DFT results

Mg3IrO6 (R-3) was studied in DFT-r2SCAN, where its Mg-projected ⟨ω_ph⟩ equals 302 cm^-1, its Ir-projected ⟨ω_ph⟩ equals 203 cm^-1 and its O-projected ⟨ω_ph⟩ equals 451 cm^-1.
Within r2SCAN+rVV10, Pna21 ZnGeN2(010) on P41212 SiO2(101) is found to have a shortest interatomic distance across the interface of 1.72 angstrom.
BeZnGe2As4 (I-4) (+4.5% shear strain between [100] and [001]) was studied in TASK, where its computed band gap equals 0.99 eV.
P on Si's site in Ca3Al3NbSi2O14 (P321) was studied in r2SCAN with HSE06 band edges, where its unpaired electron number in the q = +1 state equals 0.00, its unpaired electron number in the q = 0 state equals 1 and its unpaired electron number in the q = -1 state equals 0.00.
Within DFT-r2SCAN, GeIrO4 (Cmmm) is found to have a density of states at the Fermi level of 0.24 per eV per atom.
monoclinic TlBaZnBr5 (C2/c) was studied in r2SCAN+rVV10, where its occupied Zn 3d band centre relative to the VBM equals -5.43 eV, its Br 4p orbital occupancy per atom equals 5.6 and its occupied Br 4p band centre relative to the VBM equals -1.17 eV.
Within r2SCAN+rVV10 with HSE06 band edges, the tetragonal ZrO2(100)/BeSiN2(010) heterointerface is found to have an E_v(ZrO2) - E_v(BeSiN2) of -1.46 eV and an E_c(ZrO2) - E_c(BeSiN2) of -2.27 eV.
Within r2SCAN with HSE06 band edges, an Al dopant on a Si site (AlSi) in monoclinic BaY4Si5O17 (P2_1/m) (Wyckoff position 2e at (0.06, 0.25, 0.78)) (remark: further charges may be stable) is found to have a photoluminescence linewidth at room temperature for recombination of a conduction-band electron with the defect in charge state 0 of 0.77 eV.
cubic Cs2NaIrF6 (Fm-3m) was studied in DFT-r2SCAN, where its ΔH_f equals -2.54 eV per atom.
orthorhombic MoPdPt (Pnma) was studied in DFT-r2SCAN, where its Re(ε) at 633 nm equals 4.7 and its imaginary relative permittivity (2nk) at 633 nm equals 36.
SrYAuTe3 (P21/m) was studied in r2SCAN with spin–orbit coupling (remark: The undoped crystal's own electrons and holes change the coefficient by 10 μV/K or more up to 10¹⁸ per cm³ at 600 K and up to 10¹⁹ at 900 K, and the second set's often at heavier doping and lower temperature too. Those values hang on the gap, and on giving electrons and holes the same relaxation time. r2SCAN usually makes a gap too narrow. HSE06 gives these bands a gap of 0.79 eV), where its intrinsic carrier density at room temperature equals 6.1e+14 cm⁻³, its intrinsic carrier density at 600 K equals 2.3e+17 cm⁻³ and its intrinsic carrier density at 900 K equals 2.3e+18 cm⁻³.
Within r2SCAN+rVV10, rhombohedral KTl2BiCl6 (R3) is found to have a m* of holes parallel to the (001) plane of 3.3 m₀ and a m_h* along c of 12 m₀.
An O self-interstitial (O_i) in tetragonal K3(SeO4)F (I4/mcm) was studied in r2SCAN with HSE06 band edges, where its zero-phonon energy for hole capture at a centre of charge -1 equals 3.75 eV, its Franck–Condon shift for hole capture at charge -1 equals 2.52 eV, its emission peak energy for radiative hole capture in charge state -1 equals 1.22 eV and its emission linewidth at room temperature for hole capture by the -1 charge state equals 0.88 eV.
Within r2SCAN with spin–orbit coupling, electron carriers in orthorhombic InSiP3 (Pnma) (remark: The undoped crystal's own electrons and holes change the coefficient by 10 μV/K or more up to 10¹⁸ per cm³ at 300 K, up to 10¹⁹ at 600 K and up to 10²⁰ at 900 K, and the second set's often at heavier doping and lower temperature too. Those values hang on the gap, and on giving electrons and holes the same relaxation time. r2SCAN usually makes a gap too narrow. HSE06 gives these bands a gap of 0.50 eV) is found to have a Seebeck coefficient at 900 K and a carrier concentration of 1e+18 cm⁻³ of -36 μV/K, a Seebeck coefficient at 900 K and a carrier concentration of 1e+19 cm⁻³ of -72 μV/K, a Seebeck coefficient at 900 K and a carrier concentration of 1e+20 cm⁻³ of -211 μV/K and a Seebeck coefficient at 900 K and a carrier concentration of 1e+21 cm⁻³ of -107 μV/K.
tetragonal Cs2InV2F7 (I4/mmm) was studied in r2SCAN+U, where its average Bader volume of Cs equals 32.8 Å^3, its average Bader volume of In equals 24.5 Å^3, its average Bader volume of V equals 10.2 Å^3 and its average Bader volume of F equals 13.9 Å^3.
Within DFT-r2SCAN, tetragonal SrRhIrGe2 (P4/nmm) is found to have an imaginary dielectric function ε_2 (interband only) at 0.5 eV of 69, an imaginary dielectric function ε_2 (interband only) at 0.75 eV of 55, an imaginary dielectric function ε_2 (interband only) at 1 eV of 35, an imaginary dielectric function ε_2 (interband only) at 1.25 eV of 34, an imaginary dielectric function ε_2 (interband only) at 1.5 eV of 30 and an imaginary dielectric function ε_2 (interband only) at 2 eV of 14.